compound	space group	method	result
NpPa$_2$Na$_3$Te$_6$	C2/m	r2SCAN+rVV10	energy above hull 13 meV/atom; cohesive energy 4.24 eV/atom; states at Fermi level 0.34 per eV per atom; unenhanced Sommerfeld coefficient 9.7 mJ/(mol K²); density 6.69 g/cm³; formation energy with spin-orbit coupling -1.132 eV/atom
Ca6ZnIn5	Cmmm	r²SCAN	energy above hull 15 meV/atom; cohesive energy 2.69 eV/atom; states at Fermi level 0.43 per eV per atom; unenhanced Sommerfeld coefficient 12.2 mJ/(mol K²); density 4.39 g/cm³
PdTi$_2$As$_2$	P6$_3$/mmc	r²SCAN	energy above hull 203 meV/atom; cohesive energy 4.56 eV/atom; states at Fermi level 0.32 per eV per atom; unenhanced Sommerfeld coefficient 3.80 mJ/(mol K²); density 6.94 g/cm³
Sn6SeS5	C2/m	r2SCAN+rVV10	energy above hull 86 meV/atom; cohesive energy 3.67 eV/atom; states at Fermi level 0.002 per eV per atom; unenhanced Sommerfeld coefficient 0.06 mJ/(mol K²); density 5.37 g/cm³; formation energy with spin-orbit coupling -0.418 eV/atom
TiPtSi	P21/m	r²SCAN	energy above hull 16 meV/atom; cohesive energy 6.06 eV/atom; states at Fermi level 0.37 per eV per atom; unenhanced Sommerfeld coefficient 2.58 mJ/(mol K²); density 10.14 g/cm³; formation energy with spin-orbit coupling -1.044 eV/atom
Pa$_2$H$_2$Te$_3$	Immm	r²SCAN	energy above hull 60 meV/atom; cohesive energy 4.31 eV/atom; states at Fermi level 0.15 per eV per atom; unenhanced Sommerfeld coefficient 2.52 mJ/(mol K²); density 8.75 g/cm³; formation energy with spin-orbit coupling -0.849 eV/atom
AuAgLa	Pmma	r²SCAN	energy above hull 20 meV/atom; cohesive energy 4.02 eV/atom; states at Fermi level 0.76 per eV per atom; unenhanced Sommerfeld coefficient 5.37 mJ/(mol K²); density 9.99 g/cm³; formation energy with spin-orbit coupling -0.630 eV/atom
Ag$_2$Mg$_{15}$Sr$_2$	R$\bar{3}$m	r²SCAN	energy above hull 61 meV/atom; cohesive energy 1.88 eV/atom; states at Fermi level 0.46 per eV per atom; unenhanced Sommerfeld coefficient 20.7 mJ/(mol K²); density 2.67 g/cm³
Y$_8$SiBi$_3$Te$_4$	R$\bar{3}$m	r2SCAN+rVV10	energy above hull 19 meV/atom; cohesive energy 4.94 eV/atom; states at Fermi level 0.39 per eV per atom; unenhanced Sommerfeld coefficient 14.6 mJ/(mol K²); density 6.62 g/cm³; formation energy with spin-orbit coupling -1.353 eV/atom
Sr$_8$As$_2$P$_3$	Cmmm	r2SCAN+rVV10	energy above hull 77 meV/atom; cohesive energy 3.68 eV/atom; states at Fermi level 0.19 per eV per atom; unenhanced Sommerfeld coefficient 5.9 mJ/(mol K²); density 3.82 g/cm³
KMo3Se3	P63/m	r²SCAN	energy above hull 0.0 meV/atom; cohesive energy 4.46 eV/atom; states at Fermi level 0.01 per eV per atom; unenhanced Sommerfeld coefficient 0.14 mJ/(mol K²); density 5.71 g/cm³
PtScSi$_3$	P2/m	r²SCAN	energy above hull 67 meV/atom; cohesive energy 5.44 eV/atom; states at Fermi level 0.24 per eV per atom; unenhanced Sommerfeld coefficient 2.80 mJ/(mol K²); density 6.39 g/cm³; formation energy with spin-orbit coupling -0.692 eV/atom